Formula, Symmetry, Case, Functional, Static dielectric constant
monoclinic TlFeS2, C2/m, -, r2SCAN and HSE06, 23.1
triclinic Au2HPS4, P1, (001) in-plane biaxial strain of +1%, DFT-PBEsol, 7.5
hexagonal elpasolite Cs2NaAlF6, -, -, DFT-r2SCAN, 6.1
orthorhombic LaAuO3, Ama2, -, DFT-PBEsol, 14.1